{"formula": "BaN2Zr(001) slab", "sg": "#129", "xc": "r2SCAN meta-GGA", "valence band maximum below the vacuum level [eV]": 2.21}